First-principles data

CoIr3 [R-3m], 193Ir Mössbauer spectrum / r2SCAN meta-GGA / ⟨δ⟩ relative to Ir metal: 0.30 mm/s
hexagonal V₂Fe₃Si [P6₃/mmc] / r2SCAN meta-GGA / K0: 156 GPa